First-principles data

O6SbSr2Zn in No. 87 was studied in HSE06, where its sizes of the largest moments within atomic spheres (O) equals 0.21 μB.